DFT results

r2SCAN run on benitoite-type KMgP3O9 (remark: signs depend on the cell's orientation) finished: electrooptic constant r22 = 0.19 pm/V
r2SCAN run on Mg2MoO4(SeO3) in P21 (remark: signs depend on the cell's orientation) finished: electrooptic constant r52 = -0.94 pm/V, electrooptic constant r12 = -0.94 pm/V, electrooptic constant r32 = -0.90 pm/V, electrooptic constant r61 = -0.85 pm/V, electrooptic constant r41 = -0.58 pm/V, electrooptic constant r63 = -0.44 pm/V
r2SCAN run on Fe2AsP3 in Pm (remark: signs depend on the cell's orientation) finished: electrooptic constant r11 = -1.35 pm/V, electrooptic constant r21 = -0.65 pm/V, electrooptic constant r31 = -0.58 pm/V, electrooptic constant r13 = -0.56 pm/V, electrooptic constant r33 = -0.35 pm/V, electrooptic constant r62 = -0.35 pm/V
r2SCAN run on Mg2ZnSe2S in Cmc21 (remark: signs depend on the cell's orientation) finished: electrooptic constant r42 = -0.27 pm/V, electrooptic constant r23 = -0.26 pm/V, electrooptic constant r13 = -0.22 pm/V, electrooptic constant r51 = -0.20 pm/V, electrooptic constant r33 = -0.05 pm/V
r2SCAN run on RuSi4P4 in P1 (remark: signs depend on the cell's orientation) finished: electrooptic constant r41 = 0.21 pm/V, electrooptic constant r63 = 0.19 pm/V, electrooptic constant r21 = 0.17 pm/V, electrooptic constant r53 = -0.17 pm/V, electrooptic constant r52 = 0.16 pm/V, electrooptic constant r42 = 0.14 pm/V
r2SCAN and r2SCAN+rVV10 run on HgAsP in R3m (remark: signs depend on the cell's orientation) finished: electrooptic constant r33 = -1.38 pm/V, electrooptic constant r51 = -1.31 pm/V, electrooptic constant r22 = 0.98 pm/V, electrooptic constant r13 = -0.78 pm/V
r2SCAN run on Cu2AlBSe4 in I-4 (remark: signs depend on the cell's orientation) finished: electrooptic constant r51 = 0.81 pm/V, electrooptic constant r13 = 0.69 pm/V, electrooptic constant r41 = 0.47 pm/V, electrooptic constant r63 = -0.03 pm/V
r2SCAN run on Tl3Ga9O2S13 in P-6 (remark: signs depend on the cell's orientation) finished: electrooptic constant r11 = -2.59 pm/V, electrooptic constant r22 = 2.05 pm/V